According to r2SCAN meta-GGA, MoCu$_4$ (space group #139) has a resistivity–mean free path product along the worst axis of 16.7 ×10⁻¹⁶ Ω m².